Computed values

hexagonal HgXe3 (space group P6_3/mmc)
functional: r2SCAN+D4
smallest principal effective mass of holes: 1.92 m0
energy separation to the next band at the valence band maximum: 0.01 eV
limited DOS effective mass of electrons: 1.56 m0

rhombohedral zinc carbodiimide (space group R-3m)
functional: a calculation of effective masses (r2SCAN on HSE06's structure, without spin-orbit coupling)
smallest principal effective mass of holes: 0.58 m0
maximum eigenvalue of the hole effective-mass tensor: 1.12 m0
energy separation to the next band at the valence band maximum: 2.34 eV
r2SCAN minimum direct CB1–CB2 splitting near the CBM: 4.35 eV
minimum splitting between the top two valence bands near the VBM: 0.00 eV

orthorhombic Zn3SeS2 (space group Cmc2_1)
functional: a calculation of effective masses (r2SCAN on HSE06's structure, without spin-orbit coupling)
smallest principal effective mass of holes: 0.27 m0
maximum eigenvalue of the hole effective-mass tensor: 6.346 m0
energy separation to the next band at the valence band maximum: 0.24 eV

rhombohedral LiYS2 (space group R-3m)
functional: a calculation of effective masses (r2SCAN on HSE06's structure, without spin-orbit coupling)
smallest principal effective mass of holes: 0.45 m0
maximum eigenvalue of the hole effective-mass tensor: 2.28 m0
energy separation to the next band at the valence band maximum: 0.23 eV
r2SCAN minimum direct CB1–CB2 splitting near the CBM: 2.79 eV
minimum splitting between the top two valence bands near the VBM: 0.08 eV

WS4 (space group C2)
functional: r2SCAN+D4
smallest principal effective mass of holes: 1.13 m0
maximum eigenvalue of the hole effective-mass tensor: 15.36 m0
energy separation to the next band at the valence band maximum: 0.30 eV
mean conduction-band effective mass parallel to the layers: 0.30 m0

tetragonal NaBeP (space group P4/nmm)
functional: a calculation of effective masses (r2SCAN on HSE06's structure, without spin-orbit coupling)
smallest principal effective mass of holes: 0.29 m0
maximum eigenvalue of the hole effective-mass tensor: 6.04 m0
energy separation to the next band at the valence band maximum: 0.00 eV
minimum energy separation to the next conduction band for states near the CBM: 0.33 eV
minimum splitting between the top two valence bands near the VBM: 0.00 eV
r2SCAN mean effective mass m* of the heavier carrier type: 0.47 m0

CaBePH (space group P4/nmm)
functional: a calculation of effective masses (r2SCAN on HSE06's structure, without spin-orbit coupling)
smallest principal effective mass of holes: 0.41 m0
energy separation to the next band at the valence band maximum: 0.00 eV
minimum energy separation to the next conduction band for states near the CBM: 0.49 eV
minimum splitting between the top two valence bands near the VBM: 0.00 eV

CuTe2I (space group P1)
functional: a calculation of effective masses (r2SCAN on HSE06+D3's structure, without spin-orbit coupling)
smallest principal effective mass of holes: 0.49 m0
maximum eigenvalue of the hole effective-mass tensor: 9.37 m0
energy separation to the next band at the valence band maximum: 0.15 eV
minimum energy separation to the next conduction band for states near the CBM: 0.36 eV
minimum splitting between the top two valence bands near the VBM: 0.06 eV

trigonal BiAlTeO6 (space group P-31c)
functional: a calculation of effective masses (r2SCAN on HSE06's structure, without spin-orbit coupling)
smallest principal effective mass of holes: 0.46 m0
maximum eigenvalue of the hole effective-mass tensor: 0.84 m0
energy separation to the next band at the valence band maximum: 1.33 eV
minimum energy separation to the next conduction band for states near the CBM: 0.91 eV
minimum splitting between the top two valence bands near the VBM: 1.12 eV
magnitude of the exchange splitting of the conduction band edge: 0.00 eV

cristobalite-type boron arsenate
functional: a calculation of effective masses (r2SCAN on HSE06's structure, without spin-orbit coupling)
smallest principal effective mass of holes: 2.59 m0
maximum eigenvalue of the hole effective-mass tensor: 3.55 m0
energy separation to the next band at the valence band maximum: 0.30 eV
minimum energy separation to the next conduction band for states near the CBM: 3.00 eV
minimum splitting between the top two valence bands near the VBM: 0.00 eV

trigonal NaZn3ScO5 (space group P3m1)
functional: a calculation of effective masses (r2SCAN on HSE06's structure, without spin-orbit coupling)
smallest principal effective mass of holes: 1.39 m0
energy separation to the next band at the valence band maximum: 0.00 eV
minimum energy separation to the next conduction band for states near the CBM: 1.19 eV
minimum splitting between the top two valence bands near the VBM: 0.00 eV

CdS (space group P3m1)
functional: a calculation of effective masses (r2SCAN on HSE06+D3's structure, without spin-orbit coupling)
smallest principal effective mass of holes: 1.29 m0
maximum eigenvalue of the hole effective-mass tensor: 1.30 m0
energy separation to the next band at the valence band maximum: 0.00 eV
minimum energy separation to the next conduction band for states near the CBM: 0.88 eV
minimum splitting between the top two valence bands near the VBM: 0.00 eV
measured: CdS (wurtzite, zincblende): hole mass 0.8 m_e (300 K)

orthorhombic PdGeS3 (space group Pmma)
functional: r2SCAN+rVV10
smallest principal effective mass of holes: 0.39 m0
maximum eigenvalue of the hole effective-mass tensor: 1.97 m0
hole DOS mass: 0.94 m0
energy separation to the next band at the valence band maximum: 0.50 eV
minimum splitting between the top two valence bands near the VBM: 0.38 eV
splitting between the spin-up and spin-down valence band maxima: 0.00 eV

Te2BrCl (space group C2/m)
functional: a calculation of effective masses (r2SCAN on HSE06+D3's structure, without spin-orbit coupling)
smallest principal effective mass of holes: 1.13 m0
maximum eigenvalue of the hole effective-mass tensor: 2.35 m0
energy separation to the next band at the valence band maximum: 0.83 eV
minimum energy separation to the next conduction band for states near the CBM: 0.45 eV
minimum splitting between the top two valence bands near the VBM: 0.39 eV
r2SCAN mean effective mass m* of the heavier carrier type: 1.60 m0

3R-copper scandium oxide
functional: a calculation of effective masses (r2SCAN on HSE06's structure, without spin-orbit coupling)
smallest principal effective mass of holes: 1.73 m0
maximum eigenvalue of the hole effective-mass tensor: 6.03 m0
energy separation to the next band at the valence band maximum: 0.65 eV
minimum energy separation to the next conduction band for states near the CBM: 1.38 eV
minimum splitting between the top two valence bands near the VBM: 0.55 eV

monoclinic Ag2Ga2Se3S (space group C2)
functional: a calculation of effective masses (r2SCAN on HSE06's structure, without spin-orbit coupling)
smallest principal effective mass of holes: 0.36 m0
maximum eigenvalue of the hole effective-mass tensor: 1.34 m0
energy separation to the next band at the valence band maximum: 0.24 eV
minimum energy separation to the next conduction band for states near the CBM: 1.83 eV
minimum splitting between the top two valence bands near the VBM: 0.17 eV
r2SCAN mean effective mass m* of the heavier carrier type: 0.66 m0